Computed values

* Sr2Mg3Cu2 [C2/m]: r2SCAN K<sub>0</sub> 35 GPa
* TaPd<sub>2</sub>Cu [Fmmm]: MACE-MPA-0 (machine-learned potential) K<sub>0</sub> 196 GPa
* Rh<sub>4</sub>PtIn<sub>5</sub> [P4/mmm]: r2SCAN K<sub>0</sub> 170 GPa
* KYTe<sub>2</sub> [R-3m]: r2SCAN+rVV10 K<sub>0</sub> 32 GPa
* ordered Mg<sub>0.4</sub>Zn<sub>0.6</sub>Te [C2]: r2SCAN K<sub>0</sub> 44 GPa
* Ga<sub>2</sub>GeTe [Pmn2<sub>1</sub>]: r2SCAN+rVV10 K<sub>0</sub> 53 GPa
* Er<sub>3</sub>CuAl<sub>3</sub>Ge<sub>2</sub> [P-62m]: PBEsol K<sub>0</sub> 94 GPa
* Ni8As [I4/mmm]: r2SCAN K<sub>0</sub> 208 GPa